{"compound": "Li₃YAs₂", "space_group": "P3̄m1", "method": "HSE12", "conventional cell volume (Z = 1) [Å³]": 103.9}